Computed values

Crystal  experimental value  Functional  Remark  Result
a-Sc₂O₃–1L WSe₂ interface  -  r2SCAN with hybrid band edges  a learned potential made the glass; this method failed its lab check  electron injection barrier 1.898 eV; hole injection barrier 2.117 eV
Pm-3m ScPt(110) on P4mm PbTiO3(100)  -  r2SCAN+rVV10 with HSE06 band edges  this method failed a lab check: a barrier's change between two metals on one substrate  n-type Schottky barrier 0.281 eV; p-type Schottky barrier 2.58 eV
TiS₃ (10-1) with a ZrMo₂ (111) overlayer  -  r2SCAN+rVV10 with HSE06 band edges  this method failed a lab check: a barrier's change between two metals on one substrate  n-type Schottky barrier 0.20 eV; p-type Schottky barrier 0.89 eV
Lu₂O₃ (110) with a FeCo (110) overlayer  -  r2SCAN+rVV10 with HSE06 band edges  this method failed a lab check: a barrier's change between two metals on one substrate  n-type Schottky barrier 2.14 eV; p-type Schottky barrier 3.57 eV
Fm-3m Pd(111) on P-6m2 InSe(0001)  -  r2SCAN+rVV10 with HSE06 band edges  this method failed a lab check: a barrier's change between two metals on one substrate  n-type Schottky barrier 0.186 eV; p-type Schottky barrier 0.916 eV
BeO (10-10) with a HoHg (111) overlayer  -  r2SCAN+rVV10 with HSE06 band edges  this method failed a lab check: a barrier's change between two metals on one substrate; 4f levels left out  n-type Schottky barrier 4.18 eV; p-type Schottky barrier 5.41 eV
BeTe (001) with a TiSi overlayer  -  r2SCAN with HSE06 band edges  this method failed a lab check: a barrier's change between two contacts on one III–V crystal; this method failed a lab check: a barrier's change between two nitrides or other such compounds on Si or Ge  n-type Schottky barrier 1.53 eV; p-type Schottky barrier 0.88 eV
ZnO (000-1) with a Mo₂N overlayer  -  r2SCAN with HSE06 band edges  this method failed its lab check  n-type Schottky barrier -0.07 eV; p-type Schottky barrier 2.57 eV
In (101) on top of corundum-structured Ga₂O₃ (0001)  -  r2SCAN+rVV10 with HSE06 band edges  -  n-type Schottky barrier 1.47 eV
Rh(001) on PbWO4(101) (scheelite structure)  -  r2SCAN+rVV10 with HSE06 band edges  -  n-type Schottky barrier 2.21 eV
ZnSiAs₂ (100) with a RuAl (100) overlayer  -  r2SCAN+rVV10 with HSE06 band edges  this method failed a lab check: a barrier's change between two metals on one substrate  n-type Schottky barrier 0.98 eV; p-type Schottky barrier 0.71 eV
AlN (10-10) with an YGa₆ overlayer  -  r2SCAN with HSE06 band edges  this method failed its lab check  n-type Schottky barrier 2.62 eV; p-type Schottky barrier 2.99 eV
Cr3Si on InGaP2(001)  -  r2SCAN with HSE06 band edges  this method failed a lab check: a barrier's change between two contacts on one III–V crystal; this method failed a lab check: a barrier's change between two nitrides or other such compounds on Si or Ge  n-type Schottky barrier 0.942 eV; p-type Schottky barrier 0.791 eV
β-Ga₂O₃ (010) with a CoGa overlayer  -  r2SCAN with HSE06 band edges  this method failed its lab check  n-type Schottky barrier 0.43 eV; p-type Schottky barrier 3.76 eV
SiC (110) (F-43m) with an Ag (111) overlayer  Ag on SiC (6H): Schottky barrier for electrons = 1.45 eV (n-type, cleaved in vacuum, C-V), Schottky barrier for holes = 1.15 eV (p-type, photoresponse)  r2SCAN+rVV10 with HSE06 band edges  this method failed a lab check: a barrier's change between two metals on one substrate  n-type Schottky barrier 0.663 eV; p-type Schottky barrier 1.56 eV
AlGaN₂ (0001) with a Pt₂Sn₃ overlayer  -  r2SCAN with HSE06 band edges  this method failed its lab check  n-type Schottky barrier 1.24 eV; p-type Schottky barrier 2.95 eV